LDA run on YScCSe [P-6m2] finished: unit cell volume (Z = 2) = 137.9 Å³
BEEF-vdW run on Nb₃Co₂Cu [P4/mmm] finished: unit-cell volume (Z = 1) = 87.37 Å³, volume per atom = 14.56 Å³
r2SCAN+rVV10 run on Ag₂NpI₈ [C2/m] finished: unit cell volume = 914.1 Å³, number of atoms in the cell = 22, volume per atom = 41.55 Å³
GGA-PBEsol run on BaSr₃Cd₂Sb₄ [Cm] finished: unit cell volume = 678.2 Å³, number of formula units Z = 2
r2SCAN+U+rVV10 run on Cu₃VO₄ [I-42m] finished: unit cell volume = 185.4 Å³, number of formula units Z = 2, volume per atom = 11.59 Å³
PET-OMAD-S (machine-learned potential) run on PtCd₂ [Fm-3m] finished: volume of the conventional unit cell = 253.9 Å³, number of formula units Z = 4, volume per atom = 21.16 Å³
GGA-PBEsol run on Bf-TiB (remark: doubtful: it relaxed to a cell whose proportions differ from the given one's by over 8%) finished: cell volume = 83.10 Å³, number of atoms in the cell = 8
r²SCAN run on AlF [P3] finished: unit cell volume (74 atoms) = 987.2 Å³
r²SCAN run on NbRh4Ga3 [Pmma] finished: volume of the unit cell = 228.0 Å³, number of formula units Z = 2, volume per atom = 14.25 Å³
r2SCAN+U run on ScTiVO₄ [P4₁22] finished: conventional cell volume (Z = 4) = 326.2 Å³
PET-OMat-S (machine-learned potential) run on SrMg₃PbN₄ [Cm] finished: conventional cell volume (18 atoms) = 271.6 Å³, volume per atom = 15.09 Å³
OFR2 run on MnRhPdGa [F-43m] finished: unit cell volume = 220.8 Å³, number of formula units Z = 4
r²SCAN run on CaFeGe [P4/nmm] finished: volume of the unit cell = 120.4 Å³, number of formula units Z = 2
r²SCAN run on CuIrO₄ [Cmmm] finished: cell volume (12 atoms) = 122.8 Å³
GGA-PBE run on GeSiO4 [P21] finished: unit cell volume (12 atoms) = 184.3 Å³
r²SCAN run on NaSbBr₂F₂ [P-1] finished: volume of the conventional unit cell = 270.2 Å³, number of atoms in the cell = 12, volume per atom = 22.52 Å³